Simulation summary

formula & symmetry & case & functional & remark & result \\
\hline
Ga2O3 & - & He migration by the interstitial mechanism, β-phase, charge 0 & RPA+ on HSE06's orbitals & this method missed its lab check & E$_m$ along [0 1 0] 0.61 eV \\
ordered Hf$_{0.25}$Zr$_{0.75}$O$_2$ & I$\bar{4}$2m, #121 & Vac$_{O}$ migration, ion charge: -2, path: the easiest & HSE06 on a learned potential's paths & - & migration barrier 0.46 eV \\
La$_2$NiGa$_{10}$ & I4/mmm, #139 & interstitial Ga (Ga$_{i}$) diffusion, path: the easiest & r2SCAN on a learned potential's paths & - & migration barrier 0.64 eV \\
monoclinic ZrO$_2$ & - & interstitial Ni (Ni$_{i}$) diffusion, q=+2 & r²SCAN & At the highest saddle the closed shell isn't the lowest electronic state; If the spin changes on the way, to 2 unpaired electrons, the barrier in r2SCAN could be as low as 3.06 eV; If the spin changes on the way, to 2 unpaired electrons, the barrier in HSE06 could be as low as 2.79 eV; this method missed its lab check & migration energy barrier E$_m$ within the (1 0 0) plane 3.71 eV \\
rock-salt TaC & Fm$\bar{3}$m, #225 & interstitial F (F$_{i}$) diffusion & r²SCAN & - & E$_m$ (3D) 1.25 eV \\
BaZrWO$_6$ & P$\bar{3}$1c, #163 & interstitial Ba (Ba$_{i}$) diffusion, ion charge: 2, path: the easiest & r2SCAN on a learned potential's paths & - & migration barrier 0.65 eV \\
SiO2 & - & S migration by the vacancy mechanism, α-quartz, on O's site, paired with a vacancy of O, charge 0 & r²SCAN & At the highest saddle the closed shell isn't the lowest electronic state; this method missed its lab check & E$_m$ along [0 0 1] 5.04 eV \\
ZnTe & - & Br migration by the interstitial mechanism, zinc-blende, charge +1 & RPA+ on r2SCAN's orbitals & The final single points moved r2SCAN's barrier by -0.15 eV, so it depends on the k-points, or on which electronic state a run finds; this method missed its lab check & E$_m$ (3D) 0.53 eV \\
zircon-type HfSiO$_4$ & I4$_1$/amd, #141 & interstitial Zn (Zn$_{i}$) diffusion, q=0 & r²SCAN & - & E$_m$ along [0 0 1] 0.48 eV; 3D migration energy E$_m$ (upper bound) 1.74 eV \\
GaAs & - & Zn migration by the interstitial mechanism, zinc-blende, charge +2 & RPA+ on r2SCAN's orbitals & - & E$_m$ (3D) 0.48 eV \\
diamond-cubic Si & - & interstitial Sn (Sn$_{i}$) diffusion, q=+2 & r²SCAN & - & E$_m$ (3D) 1.32 eV \\
Cu2O & Pn-3m & Co migration by the interstitial mechanism, cuprite, charge 0, unpaired electrons: 3 & HSE06 & The search reached its limit of time before it had tried every likely hop, so a lower path is likelier than usual; Not every hop of the path was converged in the final supercell & E$_m$ (3D) 0.78 eV \\
rock-salt MgO & Fm$\bar{3}$m, #225 & diffusion of the Ni$_{Mg}$-Vac$_{Mg}$ complex, q=-2, unpaired electrons: 2 & HSE06 & - & E$_m$ (3D) 1.99 eV; max. E$_{TS}$ over solute jumps 1.99 eV \\
brannerite-type ZnV$_2$O$_6$ & - & interstitial Zn (Zn$_{i}$) diffusion, ion charge: 2, path: the easiest & r2SCAN on a learned potential's paths & - & migration barrier 0.38 eV \\
corundum Al$_2$O$_3$ & - & diffusion of the F$_{O}$-Vac$_{O}$ complex, q=+1 & r²SCAN & At the highest saddle the closed shell isn't the lowest electronic state; this method missed its lab check & E$_m$ (3D) 4.71 eV \\
AlN & F$\bar{4}$3m, #216 & interstitial Al (Al$_{i}$) diffusion, ion charge: 3, path: the easiest & r2SCAN on a learned potential's paths & - & migration barrier 2.64 eV \\
zinc-blende GaP & F$\bar{4}$3m, #216 & diffusion of the S$_{P}$-Vac$_{P}$ complex, q=-2 & r²SCAN & - & E$_m$ (3D) 3.03 eV \\
CdZn3Se4 & P-43m & Zn migration by the vacancy mechanism, charge: 2, path: the easiest & r2SCAN on a learned potential's paths & - & migration barrier 1.25 eV \\
C54 TiSi$_2$ & Fddd, #70 & Vac$_{Si}$ migration, path: the easiest & r2SCAN on a learned potential's paths & - & migration barrier 0.40 eV \\
wurtzite ZnO & - & interstitial Fe (Fe$_{i}$) diffusion, q=+2, unpaired electrons: 4 & RPA+ on r2SCAN's orbitals & this method missed its lab check & migration energy barrier E$_m$ within the (0 0 1) plane 0.55 eV \\
zinc-blende AlAs & F$\bar{4}$3m, #216 & interstitial Pd (Pd$_{i}$) diffusion, q=0 & HSE06 & The lowest form's or the saddle's largest moves, in the smaller cell and then in HSE06, add up to over 0.8 Å, so HSE06's value is less sure & E$_m$ (3D) 0.08 eV \\
rutile GeO$_2$ & P4$_2$/mnm, #136 & interstitial Fe (Fe$_{i}$) diffusion, q=+3, unpaired electrons: 1 & HSE06 & By the program's test, r2SCAN's top is a crossing of two electronic states, and not a smooth saddle; If the spin changes on the way, to 3 unpaired electrons, the barrier in r2SCAN in the smaller cell could be as low as 1.03 eV; If the spin changes on the way, to 5 unpaired electrons, the barrier in r2SCAN could be as low as 0.42 eV; In HSE06 the form with 5 unpaired electrons is 0.19 eV lower, and its own barrier is 0.32 eV & E$_m$ along [0 0 1] 1.65 eV \\
zinc-blende BAs & - & interstitial Ge (Ge$_{i}$) diffusion, q=+2 & RPA+ on HSE06's orbitals & In r2SCAN a form with the displaced host atom further from the guest, or the host further rearranged, lies up to 0.7 eV below the lowest compact form; this method missed its lab check & E$_m$ (3D) 1.77 eV \\
fluorite-type CaF$_2$ & - & diffusion of the O$_{F}$-Vac$_{F}$ complex, q=0 & RPA+ on r2SCAN's orbitals & this method missed its lab check & E$_m$ (3D) 1.01 eV \\